{"formula": "Ag₅Ba₂S₆Y", "sg": "C2/m", "xc": "r²SCAN", "mean screening shift of the S 2p3/2 core level [eV]": 0.48}